## monoclinic P4S6 in P2_1/m, #11
r2SCAN+rVV10 results
unit cell volume: 469.8 Å³
number of formula units Z: 2

## orthorhombic Cd4ZnS4Se in Imm2, #44
DFT-PBEsol results
volume of the unit cell: 482.8 Å³
number of formula units Z: 2

## trigonal SrMg5P4 in P-3m1, #164
MACE-MPA-0 (machine-learned potential) results
cell volume (10 atoms): 213.3 Å³
volume per atom: 21.33 Å³

## monoclinic Ti5C2N3 in C2/m, #12
DFT-r2SCAN results
unit cell volume: 195.4 Å³
number of atoms in the cell: 20

## antiperovskite Sc3InN in Pm-3m, #221
DFT-PBEsol results
cell volume (5 atoms): 86.34 Å³
volume per atom: 17.27 Å³

## WPd3Cu2 in P4/mmm
PET-OMAD-S (machine-learned potential) results
unit cell volume (Z = 1): 81.81 Å³

## tetragonal BaRuP in P4/nmm, #129
PET-OMat-S (machine-learned potential) results
unit cell volume (Z = 2): 167.1 Å³

## rhombohedral Al6C3N2 in R-3m, #166
SCAN+rVV10 results
volume of the unit cell (hexagonal axes, 33 atoms): 366.2 Å³
volume per atom: 11.10 Å³

## tetragonal Pt2NCl in P4_2, #77
DFT-PBE results
unit-cell volume: 336.0 Å³
number of atoms in the cell: 16

## cubic BaLa2Se4 in Fd-3m, #227
DFT-r2SCAN results
conventional cell volume: 2123 Å³
number of formula units Z: 8
volume per atom: 37.90 Å³

## tetragonal TiRhCu2 in I4/mmm, #139
MACE-MPA-0 (machine-learned potential) results
cell volume V (Z = 2): 107.3 Å³

## cubic TaRuNiAl in F-43m, #216
DFT-HSE06 results
volume of the unit cell (Z = 4): 222.5 Å³
volume per atom: 13.91 Å³

## tetragonal YVIr2Al in I-4m2, #119
MACE-MPA-0 (machine-learned potential) results
volume of the unit cell: 179.6 Å³
number of formula units Z: 2

## orthorhombic Ta2NbC3 in Immm, #71
PET-OMAD-S (machine-learned potential) results
conventional cell volume: 131.7 Å³
number of atoms in the cell: 12

## monoclinic VPO4·2H2O in P2_1/c, #14
r2SCAN+U results
unit-cell volume (48 atoms): 452.6 Å³

## triclinic C4H6Cl10Ge4 in P-1, #2
rVV10 results
cell volume (24 atoms): 455.6 Å³
volume per atom: 18.98 Å³

## tetragonal Hf2VAu in P4/mmm, #123
DFT-r2SCAN results
cell volume V: 73.63 Å³
number of formula units Z: 1

## monoclinic Hf2ZrSnO8 in Pm, #6
SevenNet-l3i5 (machine-learned potential) results
volume of the unit cell (Z = 1): 144.5 Å³

## tetragonal ZnY2GeN4 in I-42m, #121
vdW-DF results
unit cell volume: 252.5 Å³
number of formula units Z: 2

## tetragonal Ti2FeAuCo2Al2 in P-4m2, #115
SevenNet-l3i5 (machine-learned potential) results
remark: doubtful: it relaxed to a cell whose proportions differ from the given one's by over 8%
conventional cell volume: 106.6 Å³
number of atoms in the cell: 8
volume per atom: 13.33 Å³

## hexagonal BaPbP in P-6m2, #187
DFT-PBE results
conventional cell volume (Z = 1): 98.17 Å³

## perite PbBiO2Cl
HSE06+D3 results
cell volume V (Z = 4): 375.0 Å³

## tetragonal Li3TaSe4 in I-42m, #121
DFT-r2SCAN results
conventional cell volume: 401.2 Å³
number of atoms in the cell: 16

## orthorhombic HfWO5 in Pmn2_1, #31
DFT-PBE results
cell volume (14 atoms): 203.4 Å³

## orthorhombic Al5PAs2Sb2 in Imm2, #44
DFT-PBE results
unit cell volume: 508.4 Å³
number of formula units Z: 2

## Eu2W3O12 in C2/c
DFT-HSE06 results
cell volume V (Z = 4): 960.2 Å³
volume per atom: 14.12 Å³

## ZrNbAl in P63/mmc
HSEsol results
conventional cell volume (6 atoms): 109.4 Å³

## rhombohedral KMg2Cd2As3 in R-3m, #166
DFT-PBEsol results
conventional cell volume (hexagonal axes): 602.2 Å³
number of atoms in the cell: 24

## Pb2Sn2SeTe3 in P4/mmm
DFT-PBE results
unit-cell volume: 263.9 Å³
number of formula units Z: 1

## HfCo2Au in P4/mmm
MS-B86bl results
cell volume V (4 atoms): 55.91 Å³
volume per atom: 13.98 Å³

## rhombohedral Rb2Ge2Si2O7 in R-3m, #166
r2SCAN+rVV10 results
cell volume V (hexagonal axes): 629.1 Å³
number of atoms in the cell: 39
volume per atom: 16.13 Å³

## tetragonal CaIn2Te4 in I4/m, #87
DFT (LDA) results
unit cell volume (Z = 2): 467.3 Å³
volume per atom: 33.38 Å³